Calculated properties

According to DFT (PBEsol), cubic V3Te (Pm-3n, No. 223) has a lowest Γ-point phonon frequency excluding acoustic modes (imaginary reported as negative) of 122.3 cm^-1, an α_V/3 (300 K) of 8.225 ppm/°C, a Grüneisen parameter at 300 K of 1.798, a heat capacity at 300 K under constant pressure of 93.32 J/(mol K) and an absolute entropy at 298.15 K of 104.80 J/(mol K).

At the PBEsol+DMFT level, NiCu6Ru2 (Immm) shows an electronic heat capacity coefficient of 38.673 mJ/(mol K²).

At the DFT (PBEsol) level, B2PSb (I-42d) shows a lowest Γ-point phonon frequency excluding acoustic modes (imaginary reported as negative) of 155.0 cm^-1, an α_V/3 (300 K) of 3.612 ppm/°C, a Grüneisen parameter at 300 K of 0.754, a heat capacity at 300 K under constant pressure of 67.40 J/(mol K) and an absolute entropy at 298.15 K of 61.84 J/(mol K).

At the PBEsol+DMFT level, orthorhombic Al3Ni2 (Immm, No. 71) shows an electronic heat capacity coefficient of 5.285 mJ/(mol K²).

At the DFT (r2SCAN) level, tetragonal CoPt5 (P4/mmm, No. 123) shows an E_hull of 34 meV/atom, an E_coh per atom of 5.59 eV atom⁻¹, a density of states at the Fermi level of 1.07 per eV per atom, a bare linear specific-heat coefficient γ_b of 15.18 mJ/(mol K²), a mass per unit volume of 19.51 g/cm^3 and a formation energy with SOC of -0.057 eV atom⁻¹.

According to DFT (r2SCAN), tetragonal YZn2Si2 (I4/mmm, No. 139) has an E_hull of 95 meV/atom, an E_coh per atom of 3.64 eV atom⁻¹, a density of states at the Fermi level of 0.32 per eV per atom, a bare linear specific-heat coefficient γ_b of 3.75 mJ/(mol K²) and a mass per unit volume of 5.29 g/cm^3.

At the r²SCAN+rVV10, harmonic level, Zn2SiO4 phase III shows a phonon cut-off frequency from r2SCAN including dispersion interactions of 1037 cm^-1, a vibrational entropy at 298 K (dispersion-corrected r2SCAN) of 128.8 J/(mol K) and a r2SCAN+vdW most imaginary phonon frequency (negative, or 0 if there are no imaginary modes) of 0 cm^-1. As measured, Zn2SiO4 (willemite, R-3) has a standard entropy of 131.4 J/(mol K) (298.15 K, calorimetry).

According to r²SCAN+rVV10, alpha-GaGeTe has a S_vib(50 K) of 17.7 J/(mol K), a S_vib(100 K) of 44.4 J/(mol K), a S_vib(200 K) of 85.2 J/(mol K), a S_vib(298 K) of 112.8 J/(mol K), a S_vib(600 K) of 163.5 J/(mol K) and a S_vib(1000 K) of 201.3 J/(mol K).

At the PBEsol+DMFT level, TiTe3 (P4/mmm) (+2% biaxial strain in the (110) plane) shows an electronic heat capacity coefficient of 83.72 mJ/(mol K²).

According to DFT (PBEsol), orthorhombic AgAl (Pmmn, No. 59) has an α_V/3 (300 K) of 17.06 ppm/°C, a Grüneisen parameter at 300 K of 2.213, a heat capacity at 300 K under constant pressure of 48.86 J/(mol K) and an absolute entropy at 298.15 K of 68.48 J/(mol K).

According to DFT (r2SCAN), tetragonal SrFe4Al8 (I4/mmm, No. 139) has an E_hull of 13 meV/atom, an E_coh per atom of 4.03 eV atom⁻¹, a density of states at the Fermi level of 0.48 per eV per atom, a bare linear specific-heat coefficient γ_b of 14.7 mJ/(mol K²) and a mass per unit volume of 4.38 g/cm^3.

At the r²SCAN+U level, trigonal ZnCo2F6 (P-31m, No. 162) shows a S_vib(50 K) of 11.7 J/(mol K), a S_vib(100 K) of 51.3 J/(mol K), a S_vib(200 K) of 139.5 J/(mol K), a S_vib(298 K) of 210.6 J/(mol K), a S_vib(600 K) of 355.5 J/(mol K) and a S_vib(1000 K) of 467.1 J/(mol K).